When In₃MnHf₄ in #123 is calculated with DFT-r2SCAN, the abs(m_spin) on Mn (SOC) is 3.54 Bohr magnetons and the total spin magnetic moment with spin-orbit coupling is 2.04 μB per formula unit. When NbGa₃Sr₃Si₂O₁₄ in #150 is calculated with DFT-r2SCAN, the one-dimensional rms displacement of Sr atoms at 0 K is 0.041 Å, the one-dimensional rms displacement of Ga atoms at 0 K is 0.038 Å, the one-dimensional rms displacement of Nb atoms at 0 K is 0.034 Å, the one-dimensional rms displacement of Si atoms at 0 K is 0.042 Å and the one-dimensional rms displacement of O atoms at 0 K is 0.059 Å. When a two-dimensional (2D) nanosheet of USeO₅ in #11 (layer number N = 1) is calculated with r2SCAN+D3(BJ)-ATM (remark: doubtful), the electron band mass is 7.35 m_e. When Cu₄IrTa in #216 is calculated with DFT-r2SCAN, the distance between nearest copper atoms is 2.36 Å, the nearest-neighbour bond length d(Ir–Cu) is 2.78 Å and the nearest-neighbour bond length d(Ta–Cu) is 2.78 Å. When Fe₂Y₂Ba₄O₁₁ in #26 (gap: own, wavelength: 248, period: 100, width: 30, height: 150) is calculated with Meep, on r2SCAN+U, the 248 nm extinction ratio as a wire-grid polarizer is 7.9 dB and the wire grid polarizer transmission (248 nm) is 66 %. We ran DFT-HSE06 on Sn₃Ge₅ in #115 (+0.75% isotropic strain within the (110) plane) and found that its average volume per atom is 27.5 A^3/atom. We ran DFT-r2SCAN on LaPdHg in P-62m and found that its superconducting transition temperature for μ* = 0.10 is 1.4 K and its superconducting transition temperature for μ* = 0.16 is 0.49 K. We ran r2SCAN+rVV10 on C₁₇H₁₁BrN₂ in #2 and found that its C 2p PDOS per atom integrated over occupied states is 2.7, its occupied C 2p band center relative to the valence band maximum is -5.26 eV, its H 1s PDOS per atom integrated over occupied states is 0.7, its occupied H 1s band center relative to the valence band maximum is -6.49 eV, its N 2p PDOS per atom integrated over occupied states is 3.4 and its occupied N 2p band center relative to the valence band maximum is -5.00 eV. When NbLa₂CaO₆ in #148 is calculated with DFT-r2SCAN, the net magnetic moment μ is 0.10 μB/atom. We ran SevenNet-l3i5+D3(BJ) (machine-learned potential) on Mg2LaTaO6 in R-3 and found that its lowest zone-centre optic mode frequency (negative when imaginary) is 67.61 cm⁻¹. When GaZnON in #26 is calculated with DFT-r2SCAN, the O 2p PDOS per atom integrated over occupied states is 5.1, the occupied O 2p band center relative to the valence band maximum is -3.83 eV, the N 2p PDOS per atom integrated over occupied states is 4.5 and the occupied N 2p band center relative to the valence band maximum is -2.29 eV. When RuHfGe in #189 is calculated with DFT-r2SCAN, the bare Drude plasma energy is 3.95 eV, the lowest bare plasma energy over all polarisations is 1.88 eV, the energy of the lowest-lying plasmon is 21.15 eV, the opaque-surface solar absorptance α_sol is 46 %, the daylight transmission at 10 nm thickness is 20 % and the spectral width of the hyperbolic regime is 0.59 eV.